Calculated properties

When LaY2Pd4Ga2 [C2/m] is calculated with r2SCAN, the absorption of a small sphere in water (400 to 700 nm) is 25 μm²/μm³ and the absorption of a small sphere in water (700 to 1350 nm) is 5.4 μm²/μm³. When the MgBeS2(102) surface [I-42d, #122] (outermost layer S, subsurface Mg2Be2S2, from the bulk band edges) is calculated with r2SCAN, the surface electron affinity is 3.00 eV.